First-principles data

Crystal; Functional; Conventional cell volume [Å³]; Number of formula units Z
rock-salt CsF; PBE; 229.1; 4